Sr3PdIn3Sn2 (P-62m, no. 189) by r2SCAN => wavelength (dip in reflectance) 480 nm, reflectance (dip in reflectance) 49 %
calcium metaniobate (Pbam, no. 55), p-type carriers by r2SCAN+SOC => highest power factor over relaxation time (300 K) 11 ×10¹⁰ W/(m K² s), highest power factor over relaxation time (600 K) 25 ×10¹⁰ W/(m K² s), highest power factor over relaxation time (900 K) 36 ×10¹⁰ W/(m K² s)
Sc6CoAs2 (P-62m) by r2SCAN => reflectance (450 nm) 37 %, reflectance (550 nm) 44 %, reflectance (633 nm) 47 %, reflectance (650 nm) 48 %
Ba3In4Sn4 (Immm) by r2SCAN => states at the Fermi level 0.34 per eV per atom